Simulation summary

r2SCAN meta-GGA gives orthorhombic Cs2SnO3 (cesium stannate) (Cmcm) a volume per atom of 21 A^3/atom.